Calculated properties

* Li$_4$RhN$_2$ (P6$_3$/mmc): r2SCAN G-modulus 52 GPa, elastic modulus (E) 126 GPa